DFT (PBEsol) gives Br₃K₄Sb₃ (Cm) a cell volume V (Z = 2) of 719.8 Å³ and a volume per atom of 35.99 Å³.
r2SCAN meta-GGA predicts that N₈ScZr₆ (Fm3̄m) has a unit-cell volume (Z = 4) of 748.2 Å³.
DFT (PBEsol) gives ordered Hf₀.₅Zr₀.₅ (P3̄m1) (remark: doubtful) a volume of the conventional unit cell (6 atoms) of 130.6 Å³.
DFT (PBEsol) predicts that Ca2MgSe3 (P-3m1) has a unit cell volume of 141.4 Å³, a number of atoms in the cell of 6 and a volume per atom of 23.57 Å³.
r²SCAN+rVV10 predicts that GeHg₂Te₄ (I4̄) has a cell volume of 455.8 Å³ and a number of formula units Z of 2.
DFT (PBE) predicts that ordered Ba₀.₅Sr₀.₅Mg₂Bi₂ (P3̄m1) has a unit cell volume (10 atoms) of 338.3 Å³.
PET-OMat-S (machine-learned potential) predicts that C₂SiZr (P6₃mc) has a cell volume V (Z = 2) of 108.7 Å³.
SevenNet-0 (machine-learned potential) predicts that Co5PtCu (I4mm) has a unit cell volume (14 atoms) of 164.5 Å³ and a volume per atom of 11.75 Å³.
r²SCAN+rVV10 predicts that Y2Rh2Zn (Immm) has a unit cell volume of 195.6 Å³ and a number of formula units Z of 2.
PET-OMAD-S (machine-learned potential) gives CNNbTi (P3m1) a cell volume (Z = 1) of 41.89 Å³.
PET-OMAD-S (machine-learned potential) gives Nb2CN (R-3m) a volume of the conventional unit cell (hexagonal axes) of 130.0 Å³ and a number of formula units Z of 3.
r²SCAN+SOC gives Mo2NiB2 (Immm) a unit-cell volume of 102.1 Å³ and a number of formula units Z of 2.
DFT-LDA predicts that CdS₄Sn₃ (P4mm) has a unit cell volume (8 atoms) of 184.3 Å³ and a volume per atom of 23.04 Å³.
r2SCAN meta-GGA predicts that Pd₃PtSi₄Y₂ (P4̄m2) has a volume of the unit cell of 170.7 Å³ and a number of atoms in the cell of 10.
DFT (PBEsol) gives CGePb₂ (Pmn2₁) a unit cell volume (8 atoms) of 194.3 Å³ and a volume per atom of 24.29 Å³.
r2SCAN meta-GGA predicts that Ge₂HfNi₂Zr (Pmn2₁) has a unit-cell volume of 183.7 Å³ and a number of formula units Z of 2.
r2SCAN meta-GGA predicts that CoH₃Ti (Cmcm) has a conventional cell volume (Z = 4) of 136.8 Å³ and a volume per atom of 6.840 Å³.
PET-OMat-S+D3(BJ) (machine-learned potential) gives A-type scandium sesquioxide a volume of the conventional unit cell (5 atoms) of 55.08 Å³.
DFT (PBEsol) predicts that ordered Hg₀.₆Zn₀.₄S (Imm2) has a volume of the unit cell of 453.2 Å³, a number of atoms in the cell of 20 and a volume per atom of 22.66 Å³.
DFT (PBEsol) predicts that Ni₄Pd₁₃Sn₃ (P4/mmm) has a unit cell volume of 289.0 Å³ and a number of atoms in the cell of 20.
PBE+D3(BJ) gives MoNbS₈W₂ (Pmm2) a unit cell volume (Z = 1) of 210.9 Å³ and a volume per atom of 17.57 Å³.
r²SCAN+rVV10 predicts that La2SiO4Se (Pbcm) has a volume of the conventional unit cell (Z = 4) of 513.3 Å³ and a volume per atom of 16.04 Å³.
r2SCAN meta-GGA gives AlAs₃Ga₄InP₃ (P1) a unit cell volume (12 atoms) of 268.4 Å³ and a volume per atom of 22.37 Å³.
r2SCAN meta-GGA gives BGaP₂ (P3m1) a cell volume (Z = 1) of 63.08 Å³.
r²SCAN+SOC predicts that Ga4N2PAs (P3m1) has a cell volume of 128.6 Å³ and a number of formula units Z of 1.
r²SCAN+U predicts that AgF₆NiY (P3̄1c) has a unit cell volume (Z = 2) of 267.7 Å³.
r²SCAN+U gives FO₃V₂ (Amm2) a volume of the unit cell (Z = 2) of 125.5 Å³.
r2SCAN meta-GGA gives Si₁₁Tc₆W₄₂ (Pmm2) a conventional cell volume (Z = 1) of 895.0 Å³ and a volume per atom of 15.17 Å³.
HSE12s predicts that Au₅Sr (F4̄3m) has a cell volume V of 497.0 Å³ and a number of formula units Z of 4.
DFT (PBEsol) gives YLu3Ni4Sb4 (P-43m) a unit cell volume (Z = 1) of 239.1 Å³.
DFT (PBEsol) predicts that In2GaAsSb2 (C2) has a unit cell volume (12 atoms) of 291.2 Å³ and a volume per atom of 24.27 Å³.
r2SCAN meta-GGA predicts that Al₇AuCa₂ (P4̄m2) has a volume of the unit cell (10 atoms) of 204.9 Å³ and a volume per atom of 20.49 Å³.